{"formula": "Y4NiCu3Si4", "sg": "P-6m2", "xc": "r²SCAN, from the optical spectrum", "ħω_p (Drude) [eV]": 2.85}
{"formula": "Fe3Co4Ir", "sg": "Im-3m", "xc": "DFT (r2SCAN)", "maximum on-site magnetic moment [Bohr magnetons]": 3.11, "saturation magnetization [T]": 2.15, "unsigned degree of spin polarisation at E_F [%]": 54, "energy by which FM order is favored over the best competing order [meV per magnetic atom]": 183}
{"formula": "ZrSnTe4", "sg": "Cmc21", "xc": "hybrid DFT (HSE06)", "computed lowest direct bandgap [eV]": 0.70}
{"formula": "Tc2FeB2", "sg": "P4/mbm", "xc": "DFT (r2SCAN)", "maximum on-site magnetic moment [Bohr magnetons]": 2.85, "saturation magnetization [T]": 0.00, "unsigned degree of spin polarisation at E_F [%]": 0.0, "energy by which FM order is favored over the best competing order [meV per magnetic atom]": -78}